crystal & space group & case & method & remark & surface energy [J/m2] \\
\hline
Bi$_6$CdTe$_4$(0001) & No. 166 & - & r²SCAN+rVV10 & - & 0.2 \\
Tc$_5$Si$_3$(321) & No. 140 & - & r²SCAN & - & 2.4 \\
CaIn$_2$P$_2$(10-11) & No. 194 & outermost layer half a plane of CaIn$_2$, subsurface In & r²SCAN & - & 0.9 \\
PuTcB$_4$(010) & No. 55 & outermost layer 2 B, subsurface Pu & r²SCAN & - & 2.6 \\
HfMoN$_2$(10-12) & No. 194 & - & r²SCAN & - & 0.6 \\
ZnSb2O4 & P42/mbc & (210) surface & r²SCAN+rVV10 & - & 0.6 \\
Cr$_3$B$_2$(101) & No. 127 & 7.6 Å film & GGA-PBEsol & doubtful: the cells may be in different spin or electronic states, so their differences needn't come from the stated change & 4.1 \\
V$_2$Tc$_2$Si(001) & No. 139 & - & r²SCAN & - & 2.4 \\
AgZnAuSiTe$_4$(001) & No. 82 & - & r²SCAN & may be polar & 0.3 \\
Ba2PI & R-3m & (0001) surface & r²SCAN+rVV10 & may be polar & 0.8 \\
LuZrCo$_2$Si$_2$(20-1) & No. 11 & - & r²SCAN & - & 2.0 \\
Fe$_3$Al$_4$Si(100) & No. 15 & - & r²SCAN & perhaps lowered by a distortion & 0.9 \\
SOF2 & P21 & (100) surface & r²SCAN+rVV10 & - & 0.1 \\
CaB$_4$ (calcium tetraboride) & No. 127 & (001) slab & r²SCAN & - & 2.3 \\
EuBr$_3$ (europium(III) bromide) & No. 63 & (041) slab & r²SCAN+rVV10 & perhaps lowered by a distortion & 0.2 \\
In$_2$SiTe(101) & No. 122 & - & r²SCAN & may be polar & 0.6 \\